Calculated properties

Nb2WSi3Ge3 (C2) / HSE06 / conventional cell volume (Z = 2): 266.5 Å³
Sn<sub>4</sub>Pt<sub>3</sub>RhLa<sub>2</sub> (P-4m2) / r2SCAN / conventional cell volume (10 atoms): 225.3 Å³
ZnNiLa (P-62m) / PBE / conventional cell volume (9 atoms): 181.2 Å³
FeCa<sub>2</sub>SrTe<sub>4</sub>Cl (I4/mcm) / PBE / conventional cell volume (36 atoms): 1080 Å³